First-principles data

r2SCAN run on Sr2Pd4Zn3In [P-4m2] finished: permittivity at 633 nm (ε1) = -12, permittivity at 633 nm (ε2) = 12
r2SCAN run on Hf2FeAl [P4/mmm] finished: permittivity at 633 nm (ε1) = 11, permittivity at 633 nm (ε2) = 25
r2SCAN run on Mg2Rh [P-62m] finished: permittivity at 633 nm (ε1) = -4.0, permittivity at 633 nm (ε2) = 19
r2SCAN run on Y4PdIn12 [Im-3m] finished: permittivity at 633 nm (ε1) = -12, permittivity at 633 nm (ε2) = 31
r2SCAN run on Ta6O13 [C2/m] finished: permittivity at 633 nm (ε1) = 0.78, permittivity at 633 nm (ε2) = 1.9
r2SCAN run on Zr4ZnAlC2 [P-6m2] finished: permittivity at 633 nm (ε1) = 1.1, permittivity at 633 nm (ε2) = 11
r2SCAN run on Sc5Cu2 [C2/c] finished: permittivity at 633 nm (ε1) = -2.0, permittivity at 633 nm (ε2) = 18
r2SCAN run on SrIrPtGa2 [P4/nmm] finished: permittivity at 633 nm (ε1) = -5.3, permittivity at 633 nm (ε2) = 24
r2SCAN run on LaRhPb [P-62m] finished: permittivity at 633 nm (ε1) = 2.4, permittivity at 633 nm (ε2) = 21
r2SCAN run on HgTl [Pm-3m] finished: permittivity at 633 nm (ε1) = -9.7, permittivity at 633 nm (ε2) = 4.4
r2SCAN run on Hf2CoZn [P4/mmm] finished: permittivity at 633 nm (ε1) = 3.5, permittivity at 633 nm (ε2) = 23
r2SCAN run on ScCuIn2 [Cmcm] finished: permittivity at 633 nm (ε1) = 0.51, permittivity at 633 nm (ε2) = 20